Calculated properties

HfZrN2O in #107; SevenNet-0 (machine-learned potential); unit cell volume (Z = 2): 178.6 Å³